DFT results

MgZn2Al in Cmcm was studied in DFT-r2SCAN, where its Bader volume averaged over Mg sites equals 6.8 Å^3, its Bader volume averaged over Zn sites equals 22.2 Å^3 and its Bader volume averaged over Al sites equals 17.1 Å^3.
Zn2CdBeS4 in Amm2 was studied in DFT-PBEsol, where its aggregate shear-wave velocity VS equals 2.725 km s⁻¹ and its Debye characteristic temperature from elastic data equals 339.3 K.
The (001) surface of YVO3 in Pnma (5.2 Å film) was studied in DFT-HSE06, where its net magnetic moment μ equals 0.4 μB/atom.
SnSrTeO6 in P312 was studied in DFT-HSE06, where its calculated energy gap equals 4.6 eV.
Ga3BAs4 in I-42m was studied in DFT-r2SCAN, where its cell volume per atom equals 20 Å3/atom.
BiInRb2Br6 in R3 was studied in vdW-DF3-opt1 (remark: doubtful: it relaxed to a cell whose proportions differ from the given one's by over 8%), where its cell volume per atom equals 38 Å3/atom.
In11Sr3 in Immm was studied in DFT-r2SCAN, where its shear elastic modulus equals 12.5 GPa, its elastic modulus (E) equals 34.0 GPa, its Poisson's ratio equals 0.36, its density equals 6.36 g/cm^3, its bulk modulus equals 39.9 GPa and its universal elastic anisotropy index equals 0.29.
Within DFT-HSE06, a (10-10)-oriented surface of TiHfSi in P-62m (film thickness 18.0 Å) is found to have an electron work function of 3.8 eV.
C3H4KN7O in P21 was studied in r2SCAN+rVV10, where its vibrational Helmholtz free energy at 50 K equals 175 meV/atom, its vibrational Helmholtz free energy at 100 K equals 173 meV/atom, its vibrational Helmholtz free energy at 200 K equals 166 meV/atom, its vibrational Helmholtz free energy at 298 K equals 154 meV/atom, its vibrational Helmholtz free energy at 600 K equals 97 meV/atom and its vibrational Helmholtz free energy at 1000 K equals -20 meV/atom.
Within r2SCAN+U and HSE06, CrP2O8 in C2/c is found to have a static dielectric constant κ of 10.
Copper incorporated on the beryllium sublattice (Cu_Be) in BeLiN in P21/c was studied in DFT-HSE06, where its transition level ε(0/+1) measured from the VBM equals 0.34 eV, its transition level ε(0/+1) measured down from the CBM equals 3.55 eV, its transition level ε(-1/0) measured from the VBM equals 1.98 eV and its transition level ε(-1/0) measured down from the CBM equals 1.92 eV.
MgNiSi in P4/nmm was studied in DFT-r2SCAN, where its Bader volume averaged over Mg sites equals 6.2 Å^3, its Bader volume averaged over Ni sites equals 14.5 Å^3 and its Bader volume averaged over Si sites equals 23.9 Å^3.
ZnBaB2O5 in C2 was studied in DFT-r2SCAN, where its C46 equals -1.9 GPa.
A zinc vacancy next to indium incorporated on the zinc sublattice (V_Zn–In_Zn) in ZnSe was studied in DFT-HSE06, where its total magnetic moment in charge state 0 equals 1 μ_B and its total magnetic moment in charge state -1 equals 0 μ_B.
Rh14Sr5B10 in Fmmm was studied in DFT-r2SCAN, where its optical absorption per unit volume of a small spherical particle in water between 400 and 700 nm equals 17 μm²/μm³ and its optical absorption per unit volume of a small spherical particle in water between 700 and 1350 nm equals 6.1 μm²/μm³.
Within r2SCAN shifted to the HSE06 gap, SrCuSbOSe2 in P21/m is found to have a static refractive index n(0) of 2.97, a clamped-ion dielectric permittivity ε(∞) of 8.82, a real refractive index (589 nm) of 3.74, a long-wavelength refractive-index anisotropy of 0.859, a birefringence at a wavelength of 589 nm of 1.766 and an E_onset (direct absorption, α = 1/μm) of 2.01 eV.